Computed values

Formula; Symmetry; Method; Refractive index perpendicular to the c axis at 589 nm; Refractive index n_c at 589 nm
Sc2Se3; R-3m; r²SCAN+rVV10 shifted to the HSE06 gap; 3.20; 2.86